First-principles data

[PET-OMat-S (machine-learned potential)] Li6AsP (space group P-6m2), 1 + 1 superlattice: enthalpy of formation = -0.72 eV/atom